Calculated properties

r²SCAN+rVV10 gives Rb₃Tl₂InI₆ [C2/m, #12] a mean Bader basin volume (Rb) of 30.3 Å³, a mean Bader basin volume (Tl) of 34.6 Å³, a mean Bader basin volume (In) of 33.7 Å³ and a mean Bader basin volume (I) of 57.6 Å³. r²SCAN gives SrEuO(BO3) [Pnma] a mean Bader basin volume (Sr) of 17.2 Å³, a mean Bader basin volume (Eu) of 15.4 Å³, a mean Bader basin volume (B) of 1.8 Å³ and a mean Bader basin volume (O) of 16.3 Å³. r²SCAN+rVV10 gives C15H14F3N3O3 [P-1] a mean Bader basin volume (C) of 8.4 Å³, a mean Bader basin volume (H) of 6.6 Å³, a mean Bader basin volume (O) of 14.9 Å³, a mean Bader basin volume (N) of 14.4 Å³ and a mean Bader basin volume (F) of 15.3 Å³. r²SCAN predicts that TmB₂C₂ [P4/mbm, #127] has a mean Bader basin volume (Tm) of 13.2 Å³, a mean Bader basin volume (B) of 3.5 Å³ and a mean Bader basin volume (C) of 14.4 Å³.